According to vdW-DF3-opt2, orthorhombic VIr3 in No. 59 has a unit cell volume (8 atoms) of 110.6 Å³.

At the r2SCAN level, triclinic BaBiO3 (barium bismuth oxide) in No. 2 shows a unit cell volume of 166.2 Å³ and a number of atoms in the cell of 10.

According to r2SCAN, rhombohedral Au (gold) in No. 166 has a unit cell volume (hexagonal axes) of 158.0 Å³ and a number of atoms in the cell of 9.

According to r²SCAN+rVV10, rhombohedral SrPbO3 (strontium metaplumbate) in No. 148 has a unit cell volume (hexagonal axes, 30 atoms) of 472.3 Å³.

At the r2SCAN level, orthorhombic BaHgSe2 in No. 26 shows a unit cell volume (16 atoms) of 517.0 Å³ and a volume per atom of 32.31 Å³.

At the HSE06 level, cubic Mg6TiO8 in No. 225 shows a unit cell volume (60 atoms) of 596.6 Å³ and a volume per atom of 9.943 Å³.

According to r2SCAN, Fr4Pd2SbAs in Amm2 has a unit cell volume of 666.9 Å³, a number of formula units Z of 2 and a volume per atom of 41.68 Å³.

According to PBEsol, rhombohedral YInTeSe in No. 160 has a unit cell volume (hexagonal axes) of 355.2 Å³ and a number of atoms in the cell of 12.